With PET-OMAD-S (machine-learned potential), we obtain for C15 HfW<sub>2</sub> a lowest zone-centre optic mode frequency (negative when imaginary) of 125.8 cm-1, a direction-averaged CLTE at 300 K of 4.450 10⁻⁶/K, a Grüneisen constant γ at 300 K of 1.290, a C<sub>p</sub> at 300 K of 72.18 J/(mol K) and an entropy S at T = 298.15 K of 109.08 J/(mol K).